## NaUO2(BO3) (Pbcm)
r2SCAN meta-GGA results
remark: has imaginary modes
softest phonon mode frequency (negative if unstable): -42 1/cm
maximum phonon frequency: 1408 1/cm
ω<sub>LO</sub>,max at Γ: 1408 1/cm

## BaLa2CoO5 (Immm)
r2SCAN+U results
remark: has imaginary modes
softest phonon mode frequency (negative if unstable): -60 1/cm
maximum phonon frequency: 696 1/cm
ω<sub>LO</sub>,max at Γ: 696 1/cm

## FeH10C8O12 (P-1)
r2SCAN+U+rVV10 results
remark: has imaginary modes
softest phonon mode frequency (negative if unstable): -719 1/cm
maximum phonon frequency: 3499 1/cm
ω<sub>LO</sub>,max at Γ: 3499 1/cm

## barium holmium oxide Ba<sub>3</sub>Ho<sub>4</sub>O<sub>9</sub> (R32)
r2SCAN meta-GGA results
remark: has imaginary modes
softest phonon mode frequency (negative if unstable): -11 1/cm
maximum phonon frequency: 680 1/cm
ω<sub>LO</sub>,max at Γ: 680 1/cm

## calcium thorium bromide CaThBr<sub>6</sub> (Pmma)
r2SCAN+rVV10 results
remark: has imaginary modes
softest phonon mode frequency (negative if unstable): -19 1/cm
maximum phonon frequency: 213 1/cm
ω<sub>LO</sub>,max at Γ: 213 1/cm

## Sr<sub>2</sub>Ag<sub>2</sub>NiO<sub>2</sub>Se<sub>2</sub> (I4/mmm)
r2SCAN meta-GGA results
remark: has imaginary modes
softest phonon mode frequency (negative if unstable): -9 1/cm

## CsSnPS4 (Pnma)
r2SCAN+rVV10 results
remark: has imaginary modes
softest phonon mode frequency (negative if unstable): -39 1/cm
maximum phonon frequency: 601 1/cm
ω<sub>LO</sub>,max at Γ: 599 1/cm